DFT results

When CoF<sub>6</sub>K<sub>2</sub>Zn in Fm-3m, #225 is calculated with r2SCAN+U, the hull distance is 2 meV per atom and the density ρ is 3.94 g/cm³.
In the lab, SiP2O7 (P21/c) shows a density of 3.046 g/cm³ (AIII, monoclinic, single crystal, X-ray density, X-ray diffraction). When SiP2O7 in P21/c is calculated with r²SCAN, the hull distance is 63 meV per atom, the energy of cohesion is 5.58 eV per atom and the density ρ is 3.56 g/cm³.
We ran r²SCAN on KO<sub>12</sub>Ta<sub>3</sub>Te<sub>2</sub> in Pbcm, #57 and found that its hull distance is 0.0 meV per atom, its energy of cohesion is 5.92 eV per atom, its density ρ is 6.59 g/cm³ and its formation enthalpy with spin-orbit coupling is -2.395 eV per atom.
We ran r2SCAN+rVV10 on AcK<sub>3</sub>Pm<sub>2</sub>Se<sub>6</sub> in C2/m, #12 (remark: 4f levels left out) and found that its hull distance is 7 meV per atom, its density ρ is 4.89 g/cm³ and its formation enthalpy with spin-orbit coupling is -2.045 eV per atom.
We ran r²SCAN on CdLaNpO<sub>6</sub> in P-31c, #163 and found that its hull distance is 77 meV per atom, its energy of cohesion is 5.59 eV per atom, its density ρ is 6.90 g/cm³ and its formation enthalpy with spin-orbit coupling is -2.704 eV per atom.
When Li2NiGaO4 in P2/m is calculated with r2SCAN+U, the hull distance is 35 meV per atom and the density ρ is 4.98 g/cm³.
We ran r2SCAN+rVV10 on Sr8AsP3Br4 in R-3m and found that its hull distance is 1 meV per atom, its energy of cohesion is 4.03 eV per atom and its density ρ is 3.90 g/cm³.
We ran r2SCAN+rVV10 on Cl<sub>8</sub>H<sub>2</sub>PdTl in P-1, #2 and found that its hull distance is 34 meV per atom, its energy of cohesion is 2.54 eV per atom, its density ρ is 3.60 g/cm³ and its formation enthalpy with spin-orbit coupling is -0.703 eV per atom.